Computed values

With PET-MAD-S 1.6 (machine-learned potential), we obtain for SiGe5 [I-4m2] a conventional cell volume of 268.9 Å³, a number of formula units Z of 2 and a volume per atom of 22.41 Å³.
With SevenNet-0 (machine-learned potential), we obtain for MgLaGa [P-62m] a unit-cell volume (9 atoms) of 230.1 Å³.
With HSE06+D3, we obtain for SiSSe [P21/c] a unit cell volume of 313.7 Å³ and a number of atoms in the cell of 12.
Calculations on Ca2Y2BeN4 [I4/mmm] with DFT-r2SCAN yield a unit cell volume (Z = 2) of 259.4 Å³.
Calculations on Co2FeS6 [Pnnm] with DFT-PBE yield a unit-cell volume of 253.3 Å³ and a number of atoms in the cell of 18.
With DFT-PBEsol, we obtain for Cs2Mn5O9 [P-3m1] a conventional cell volume of 209.6 Å³, a number of formula units Z of 1 and a volume per atom of 13.10 Å³.
With DFT-PBEsol, we obtain for Zr4InAl [P-6m2] a volume of the unit cell of 124.9 Å³ and a number of formula units Z of 1.
Calculations on LaNiGe2Si [I4mm] with DFT-r2SCAN yield a conventional cell volume of 181.5 Å³, a number of atoms in the cell of 10 and a volume per atom of 18.15 Å³.